Computed values

1. Al5 Bi3 O12 (Ia-3d), native Al interstitial (Al$_{\mathrm{i}}$): DD-RSH-CAM (3+/+) transition level above the valence band 3.68 eV, (3+/+) transition level below the conduction band 1.51 eV
2. BaPd2Al9 (P6/mmm): r²SCAN interband ε$_{2}$ at 0.5 eV 52, interband ε$_{2}$ at 0.75 eV 35, interband ε$_{2}$ at 1 eV 24, interband ε$_{2}$ at 1.25 eV 26, interband ε$_{2}$ at 1.5 eV 34, interband ε$_{2}$ at 2 eV 40
3. Au6 Ga3 Nb2 Ta1 (Cmmm): r²SCAN wavenumber of the lowest-lying optical phonon at the Brillouin zone centre (negative if imaginary) 53.08 cm⁻¹
4. Br6 Cs2 Fe1 Pb1 (Immm): r2SCAN+U+rVV10 shifted to the HSE06 gap index of refraction for a-polarized light (589 nm) 2.08, refractive index at 589 nm for light polarized along b 2.07, RI at 589 nm (along c) 2.07
5. AgAsTeO6 (P-31c), Sr on Ag's site: HSE06 (remark: further charges may be stable) (+/0) donor level above the valence band 2.05 eV, (+/0) donor level below the conduction band 0.06 eV
6. Ni3 Pt1 (I4/mmm), (100) surface, 3.6 Å thick layer: HSE06 (remark: doubtful: it includes the strain energy of another functional's geometry) surface energy σ 1.70 J/m^2
7. SrPt2Sb2 (P21/m): r²SCAN calculated density 10.2 g/cc
8. rock-salt SrSe (Fm-3m), Li on Sr's site: r2SCAN+rVV10 with HSE06 band edges (remark: further charges may be stable) ZPL of the conduction-band-to-defect transition (initial charge state 0) 2.57 eV, Franck–Condon shift for electron capture at charge 0 0.43 eV, mean phonon energy E$_{ph}$ for capture of an electron by the 0 charge state 21 meV, lower-bound Huang-Rhys factor for capture of an electron by the defect with charge 0 20.1, classical electron capture barrier for charge state 0 2.68 eV, photoluminescence peak energy for radiative recombination of a conduction-band electron with the defect in charge state 0 2.14 eV